Computed values

Formula & Symmetry & Theory & Unit-cell volume [Å³] & Number of formula units Z \\
\hline
LiFe3C & Pm-3m & PBE & 53.60 & 1 \\